Simulation summary

Crystal & Symmetry & Functional & Remark & Ratio of bulk to shear moduli (K/G) & Speed of sound (longitudinal) [km s⁻¹] & v$_t$ [km s⁻¹] & Average acoustic velocity [km s⁻¹] & T$_{Debye}$ [K] & Amorphous limit of the lattice thermal conductivity [W m-1 K-1] \\
\hline
tetragonal Cd$_2$OSe & I$\bar{4}$2d, no. 122 & r2SCAN & - & 4.86 & 3.94 & 1.58 & 1.79 & 192 & 0.51 \\
rhombohedral CaBiO$_3$ & R3, no. 146 & r2SCAN & - & 2.19 & 4.87 & 2.59 & 2.90 & 351 & 0.93 \\
CaY2AgAu2In3 & Amm2 & r2SCAN & metallic, and in good metals electrons carry most of the heat & 2.25 & 3.80 & 2.01 & 2.24 & 235 & 0.54 \\
Sr2UO5 & P21/c & r2SCAN & - & 2.45 & 4.86 & 2.50 & 2.80 & 329 & 0.85 \\
monoclinic Ca$_2$NiVO$_6$ & P2$_1$/m, no. 11 & r2SCAN+U & - & 2.34 & 7.67 & 4.00 & 4.48 & 607 & 1.8 \\
CuSnSbS4 & Imma & r2SCAN & metallic, and in good metals electrons carry most of the heat & 2.68 & 4.75 & 2.37 & 2.66 & 283 & 0.68 \\
tetragonal Ni$_4$Si & I4/m, no. 87 & r2SCAN & metallic, and in good metals electrons carry most of the heat & 3.40 & 6.29 & 2.89 & 3.26 & 444 & 1.4 \\
Sc2HfCuAu2Zn3 & Amm2 & r2SCAN & metallic, and in good metals electrons carry most of the heat & 3.08 & 4.14 & 1.97 & 2.22 & 255 & 0.67 \\